NbMoPt4 (space group Pmmm)
functional: PET-MAD-S 1.6 (machine-learned potential)
unit-cell volume (Z = 1): 93.13 Å³

NaNi2O4 (space group P2/m)
functional: r2SCAN+U
unit-cell volume (Z = 1): 76.09 Å³

Pb2Y2O7 (space group Fd-3m)
functional: DFT (r2SCAN)
unit-cell volume: 1213 Å³
number of atoms in the cell: 88
volume per atom: 13.78 Å³

MgAg2GeTe4 (space group Fmm2)
functional: DFT (PBEsol)
unit-cell volume: 996.0 Å³
number of formula units Z: 4

LaCu2 (space group P6/mmm)
functional: MACE-MPA-0 (machine-learned potential)
unit-cell volume: 63.28 Å³
number of atoms in the cell: 3

NbCoB (space group Pnma)
functional: DFT (r2SCAN)
unit-cell volume: 130.2 Å³
number of atoms in the cell: 12

sodium disulfide (space group Cmce)
functional: DFT (r2SCAN)
unit-cell volume (16 atoms): 360.5 Å³

VMnAg5 (space group Cm)
functional: PET-OMat-S (machine-learned potential)
remark: not the ground state
unit-cell volume: 239.2 Å³
number of atoms in the cell: 14
volume per atom: 17.09 Å³

fluorite-type scandium dihydride
functional: DFT (PBEsol)
unit-cell volume: 105.5 Å³
number of formula units Z: 4

HfTi2Fe3Co3Ga3 (space group Imm2)
functional: DFT (r2SCAN)
unit-cell volume (24 atoms): 296.8 Å³

Ba2Pd2SiGe5 (space group Amm2)
functional: SevenNet-0 (machine-learned potential)
unit-cell volume: 439.6 Å³
number of formula units Z: 2

Sc2Al (space group P63/mmc)
functional: DFT (r2SCAN)
unit-cell volume: 127.7 Å³
number of atoms in the cell: 6

NiFeOF3 (space group Amm2)
functional: r2SCAN+U
unit-cell volume: 133.7 Å³
number of formula units Z: 2
volume per atom: 11.14 Å³

1T-palladium ditelluride
functional: vdW-DF3-opt2
unit-cell volume: 73.80 Å³
number of formula units Z: 1
volume per atom: 24.60 Å³

Fe3InO6 (space group R3)
functional: PET-OMat-S (machine-learned potential)
unit-cell volume (hexagonal axes, 30 atoms): 336.4 Å³

ilmenite cadmium metastannate
functional: rev-vdW-DF2
unit-cell volume (hexagonal axes, 30 atoms): 396.3 Å³